Calculated properties

When rhombohedral CrHf3Te8 (No. 166) is calculated with r2SCAN+rVV10, the chromium electric field gradient (Vzz) is -2.00 ×10²¹ V/m², the η of the EFG at Cr is 0.01, the unsigned quadrupole coupling constant (QCC) of Cr is 7.25 MHz, the highest zero-field quadrupole resonance frequency of the Cr nuclei is 3.63 MHz, the hafnium electric field gradient (Vzz) is -9.82 ×10²¹ V/m² and the η of the EFG at Hf is 0.37.